Calculated properties

tetragonal CdMgGe2P4 in I-4, #82 / DFT-r2SCAN / Fröhlich coupling constant for holes 0.23 / hole Fröhlich polaron binding energy E_pol 9.9 meV / electronic dielectric constant used for the polaron calculation 9.50 / static dielectric constant used in the polaron calculation 11.8 / mean longitudinal optical phonon energy ħω_LO 44 meV